Crystal	Symmetry	System	Functional	Specific surface energy [J/m2]
BeSiAsP	Pmm2	(112) surface plane	DFT (r2SCAN)	1.08
CaIn<sub>3</sub>	Pm-3m	(100) surface plane	r²SCAN+rVV10	0.80